Task: estimate the r²SCAN+rVV10 result for Br7Pu2Rb2 (#65).
Answer: convex hull distance ΔE_hull 33 meV/atom, E_coh 3.70 eV per atom, total density of states (TDOS) at EF 0.78 per eV per atom, bare electronic specific heat coefficient γ 20.2 mJ/(mol K²), ρ 5.09 g/cm3 and E_form (SOC) -1.892 eV per atom